Formula & Symmetry & Method & Result \\
\hline
Ga$_{2}$AlB$_{2}$P$_{5}$ & R3m & rVV10 & volume of the unit cell (hexagonal axes, 30 atoms) 518.9 Å³ \\
cubic CsSrCl$_{3}$ & - & HSE06 & volume of the unit cell 184.8 Å³; number of formula units Z 1; volume per atom 36.95 Å³ \\
RbAu$_{5}$ & P6/mmm & PET-OMat-S (machine-learned potential) & volume of the unit cell (6 atoms) 136.9 Å³; volume per atom 22.82 Å³ \\
CdNi$_{2}$O$_{4}$ & I4$_{1}$/amd & r2SCAN+U & volume of the unit cell (28 atoms) 307.4 Å³ \\
VNi & P2$_{1}$/m & LDA & volume of the unit cell (4 atoms) 44.60 Å³ \\
KLiS & P-6m2 & r2SCAN+D3(BJ) & volume of the unit cell 67.04 Å³; number of formula units Z 1 \\
In$_{2}$AlNSb$_{2}$ & P3m1 & r2SCAN+rVV10 & volume of the unit cell 154.3 Å³; number of formula units Z 1 \\
UB$_{2}$O$_{6}$ & C2/c & r2SCAN+rVV10 & volume of the unit cell 447.8 Å³; number of formula units Z 4 \\
Y$_{5}$Rh$_{3}$ & P$\bar{1}$ & r²SCAN & volume of the unit cell (Z = 2) 388.8 Å³; volume per atom 24.30 Å³ \\
W$_{3}$TiSi$_{2}$C$_{6}$ & P31m & r²SCAN & volume of the unit cell (Z = 1) 145.0 Å³ \\
MgZnHg2S4 & I-42m & HSE06 & volume of the unit cell 376.0 Å³; number of formula units Z 2 \\
NaAsS$_{2}$ & P2$_{1}$/c & SCAN & volume of the unit cell 371.5 Å³; number of formula units Z 4; volume per atom 23.22 Å³ \\
Nb5Al & Cmmm & r²SCAN & volume of the unit cell (12 atoms) 211.8 Å³ \\
rock-salt VO & - & r2SCAN+rVV10 & volume of the unit cell 76.96 Å³; number of atoms in the cell 8 \\
2H-SiGe & - & SevenNet-l3i5 (machine-learned potential) & volume of the unit cell 87.69 Å³; number of formula units Z 2 \\
SrAgAs & P6$_{3}$/mmc & r²SCAN & volume of the unit cell (6 atoms) 149.7 Å³; volume per atom 24.94 Å³ \\